Computed values

Q: What does PBE+D3(BJ) give for Zr3TaTe8 (space group No. 10)?
A: The unit cell volume is 326.8 Å³ and the number of formula units Z is 1.

Task: estimate the rVV10 result for WZrSTe3 (space group No. 156).
Answer: unit cell volume (6 atoms) 159.1 Å³

Task: estimate the HSE06 result for ScO2 (space group No. 12).
Answer: unit cell volume 125.9 Å³ and number of formula units Z 4

Task: estimate the optB88-vdW result for Mg2GeSe4 (space group No. 62).
Answer: unit cell volume (28 atoms) 681.5 Å³ and volume per atom 24.34 Å³

Q: What does mBEEF give for Pb3HfTi2O9 (space group No. 99) (remark: doubtful: it relaxed to a cell whose proportions differ from the given one's by over 8%)?
A: The unit cell volume is 213.9 Å³ and the number of atoms in the cell is 15.

Task: estimate the GFN1-xTB (tight binding) result for GaAl6As5Sb2 (space group No. 160).
Answer: unit cell volume (hexagonal axes) 969.7 Å³ and number of atoms in the cell 42

Task: estimate the r²SCAN result for MgOF (space group No. 12).
Answer: unit cell volume 118.1 Å³ and number of atoms in the cell 12

Task: estimate the r²SCAN result for SrCaZn2Sn2 (space group P-3m1).
Answer: unit cell volume 159.4 Å³, number of atoms in the cell 6 and volume per atom 26.56 Å³